| Compound | Symmetry | Method | Remark | Total magnetic moment [μB/formula unit] |
|---|---|---|---|---|
| Ag3PdF6 | Fmmm | r2SCAN meta-GGA | - | 0.00 |
| full-Heusler Ni2MnAl | - | r2SCAN meta-GGA | - | 4.79 |
| Fe2CoIr6 | P-31m | HSE06 hybrid DFT | another spin order may be lower | 8.80 |
| V6CoNi | Pm-3 | r2SCAN meta-GGA | - | 0.00 |
| MgMnRh2 | Fm-3m | r2SCAN+SOC | not the ground state | 4.16 |
| ZnAl2P2S | Pca2_1 | r2SCAN meta-GGA | - | 0.00 |
| Si2B3P3 | R3m | r2SCAN meta-GGA | - | 0.00 |
| CsBa7Ge3Bi | Pm | r2SCAN+rVV10 | - | 0.00 |
| Ni5Pt2O10 | C2/m | r2SCAN+U | - | 0.00 |
| PuPt2 | Fd-3m | HSE12 | - | 5.20 |
| ZnMo2O5 | Cc | r2SCAN meta-GGA | - | 0.00 |
| Mg3In2Cl8 | P63mc | HSE06 hybrid DFT | - | 0.00 |
| MnSe2 | R-3m | DFT-LDA | - | 2.76 |
| AgCu2SbTe4 | I-4 | HSEsol | - | 0.00 |
| FeNbMo2Se8 | Pmm2 | r2SCAN+rVV10 | the magnetic order is undecided | 1.00 |
| Ac2AgGa7 | P-4m2 | r2SCAN meta-GGA | - | 0.00 |
| Ti5V3O16 | P1 | r2SCAN meta-GGA | another spin order may be lower | 3.00 |
| K2PtH4 | P4_2/mnm | r2SCAN+rVV10 | - | 0.00 |
| AgCd2AlO4 | I-42m | r2SCAN meta-GGA | - | 0.00 |
| KXe34Cl | P-6m2 | rev-vdW-DF2 | - | 0.00 |
| Sc3ZnN | Pm-3m | r2SCAN meta-GGA | - | 0.00 |
| Ba2NiZn | R3m | r2SCAN+rVV10 | - | 0.00 |
| AlSCl | Pmn21 | r2SCAN+rVV10 | - | 0.00 |
| Ti3Cu2In3 | P-62m | rVV10 | - | 0.50 |
| In3GaN4 | P-43m | r2SCAN meta-GGA | - | 0.00 |
| NbNi7 | Fm-3m | DFT-LDA | - | 0.01 |
| BaNd2CuO5 | P4/mbm | PBE0 | 4f moments left out | 1.00 |
| CoPd2Fe | P4/mmm | DFT (PBEsol) | - | 5.58 |
| Sc2MnCuC | P4/mmm | r2SCAN meta-GGA | - | 0.00 |
| RaSnWO6 | P21/c | r2SCAN meta-GGA | - | 0.00 |
| NbTe4 | P4/ncc | r2SCAN+rVV10 | - | 0.00 |
| C6H10Cl4CuN8 | P21/c | r2SCAN+rVV10 | - | 1.00 |